Calculated properties

- Pb₃BiNiNb₃O₁₃ (space group Pc, monoclinic), temperature: 300: r2SCAN four-phonon scattering rate of heat-carrying phonons normalized to their total rate at 300 K (Boltzmann equation, r2SCAN functional) 17.1 %, κ-weighted median phonon MFP (r2SCAN, BTE, 300 K) 14.0 nm